With r2SCAN+rVV10, we obtain for Rb2HgSe2 (Pbam) an εs of 6.8.